compound; theory; remark; result
Imma Zn2SnO4(101) [spinel (111)] on I41/amd YVO4(110); r2SCAN+rVV10; -; "work of separation 0.77 J/m²; shortest distance across 1.89 Å; interface dipole 0.30 eV"
rock-salt LiH(100) on top of trigonal SrGeTeO6(11-20); r2SCAN+rVV10; -; "work of separation 1.23 J/m²; shortest distance across 1.71 Å; interface dipole -0.31 eV"
Fm-3m Cu(110) on Ia-3 Tm2O3(110); r2SCAN+rVV10; this method failed a lab check: work of separation; work of separation 1.80 J/m²
V(110)/YF3(001); r2SCAN+rVV10; this method failed a lab check: a work of adhesion's change between two substrates; "work of separation 1.13 J/m²; work of adhesion (at most twice the metal's surface energy) 1.13 J/m²; contact angle 128 degrees"
YI3 in bilayer form; r2SCAN+rVV10; -; "work of separation 0.173 J/m²; shear stiffness 8.9 GPa/nm; gap between the layers' outermost nuclei 3.448 Å"
orthorhombic PtGe(001) on top of cubic AlAs(100); r2SCAN+rVV10; this method failed a lab check: work of separation; work of separation 1.75 J/m²
cubic ScPd3(111) on top of monoclinic Pt3Si(11-1); r2SCAN+rVV10; -; "work of separation 3.98 J/m²; shortest distance across 2.40 Å; contact potential -0.94 eV"
trigonal Pd3P2S8(0001) on top of hexagonal BeO(10-10); r2SCAN+rVV10; -; "work of separation 0.12 J/m²; shortest distance across 2.84 Å; interface dipole -0.05 eV"
cubic MgAg(110) on top of L12 NbRh3(110); r2SCAN+rVV10; -; "work of separation 3.24 J/m²; shortest distance across 2.59 Å; contact potential -0.243 eV"
413 MAX phase AlTi4N3(0001) on top of cubic InP(110); r2SCAN+rVV10; this method failed a lab check: work of separation; work of separation 2.99 J/m²
tetragonal AgIn5Se8(001) on top of cubic ZnSe(110); r2SCAN+rVV10; -; "work of separation 0.236 J/m²; shortest distance across 2.86 Å; interface dipole 0.278 eV"
F-43m GaSb(111)A on P-3m1 SrMg2As2(0001); r2SCAN+rVV10; -; "work of separation 0.95 J/m²; shortest distance across 2.71 Å; interface dipole 0.95 eV"
hexagonal VB2(10-12) on top of tetragonal InBi(001); r2SCAN+rVV10; -; "work of separation 1.96 J/m²; shortest distance across 2.43 Å; contact potential -0.576 eV"
P63/mmc Pt2B(0001) on I4/m Ti4O5(100); r2SCAN+rVV10; -; "work of separation 3.15 J/m²; shortest distance across 2.44 Å; contact potential 2.62 eV"
La(111)/B-terminated W2B(001); r2SCAN+rVV10; -; "work of separation 3.14 J/m²; work of adhesion (at most twice the metal's surface energy) 1.70 J/m²; contact angle 0 degrees; spacing 2.05 Å"
orthorhombic PtGe(001) on top of trigonal Si3N4(10-10); r2SCAN+rVV10; this method failed a lab check: work of separation; work of separation 2.21 J/m²